Simulation summary

Crystal  Symmetry  Method  Result
WO3  P-421m  PET-OMAD-S (machine-learned potential)  unit cell volume (Z = 4) 222.9 Å³
rhombohedral Ti3Cr3O8  R-3m  r2SCAN meta-GGA  unit cell volume (hexagonal axes) 462.4 Å³; number of formula units Z 3
Na2Li2SrP2  R-3m  HSE06 hybrid DFT  unit cell volume (hexagonal axes, Z = 3) 436.0 Å³; volume per atom 20.76 Å³
trigonal Mg2P7Br  P-31m  r2SCAN meta-GGA  unit cell volume 578.0 Å³; number of formula units Z 2
orthorhombic PdRuO4  Cmmm  SevenNet-0 (machine-learned potential)  unit cell volume 133.0 Å³; number of formula units Z 2
tetragonal Al2NiTa  I-4m2  PET-OMat-S (machine-learned potential)  unit cell volume (8 atoms) 117.9 Å³
cubic barium tellurate  F-43m  DFT (PBE)  unit cell volume 538.1 Å³; number of atoms in the cell 24; volume per atom 22.42 Å³
trigonal Al3Sc2BN6  P3m1  DFT (PBE)  unit cell volume 134.8 Å³; number of formula units Z 1; volume per atom 11.23 Å³
tetragonal Nb2HfS  P4/nmm  r2SCAN meta-GGA  unit cell volume 146.9 Å³; number of atoms in the cell 8; volume per atom 18.36 Å³
tetragonal Ga2PdCo2IrMn2  P-4m2  r2SCAN meta-GGA  unit cell volume (8 atoms) 104.7 Å³
AlB2-type hafnium diboride  -  r2SCAN meta-GGA  unit cell volume (3 atoms) 29.64 Å³
monoclinic TiSiP2  Pm  rVV10  unit cell volume 62.28 Å³; number of formula units Z 1